Calculated properties

compound; symmetry; theory; result; experiment
LiCoBr2F; P-1; r2SCAN+U; computed minimum vertical gap between the valence and conduction bands 3.10 eV; -
Na2AgPdO4; P2/m; HSE06; computed minimum vertical gap between the valence and conduction bands 1.94 eV; -
GeSbCl; P2/m, No. 10; HSE06; "computed minimum vertical gap between the valence and conduction bands 1.31 eV; computed E_g (with SOC) 1.15 eV; computed spin-orbit-corrected direct band-gap energy 1.27 eV"; -
germanium disulfide; I-4, No. 82; HSE06; "computed minimum vertical gap between the valence and conduction bands 3.92 eV; calculated density 1.45 g/cm^3; signed distance to the hull of all other phases (positive above) 18 meV per atom"; GeS2 (orthorhombic, Fdd2): density 2.94 g/cm³ (single crystal)